compound & space group & system & functional & workfunction [eV] \\
\hline
(111) As3BiGa4 surface & P-43m & terminated by a half-occupied layer of Ga over BiAs3 & r2SCAN+rVV10 & 4.7 \\
(010) CoNiSi2Ti2 surface & Pmc21 & 13.8-Å-thick slab & DFT (r2SCAN) & 3.7 \\
(11-20) BiO6Sr3 surface & R-3 & terminated by O over Sr, O, Sr (out of SrO) and 2 O & DFT (r2SCAN) & 4.9 \\
HfTi2VO8 & Immm & (010) surface, 9.8 Å film & vdW-DF2 & 5.5 \\
(100) ordered IrGe0.5Si0.5 surface & P21/c & - & DFT (r2SCAN) & 4.8 \\
Fe8Co2Si & C2/m & (401) surface & DFT (r2SCAN) & 4.6 \\
NbS3 (niobium trisulfide) & P21/m & (001) facet & r2SCAN+rVV10 & 4.6 \\
(100) β-Mg24Y5 surface & - & terminated by a half-occupied layer of Mg over 4 Mg & DFT (r2SCAN) & 3.5 \\
(110) MoTi4 surface & I4/m & 10.1-Å-thick slab & DFT (PBEsol) & 3.6 \\
(010) CCrN2Ti2 surface & Immm & 8.3-Å-thick slab & hybrid DFT (HSE06) & 3.8 \\
(100) CuPdSc2 surface & P4/mmm & terminated by PdCu over 2 Sc & DFT (r2SCAN) & 4.3 \\
(010) Sc9Te2 surface & Cmc21 & terminated by 2 Sc (out of 3 Sc) over Sc, 2 Te, Sc, 3 Sc, Sc, Sc, 3 Sc, 3 Sc, Sc, Sc and 3 Sc & DFT (r2SCAN) & 3.2 \\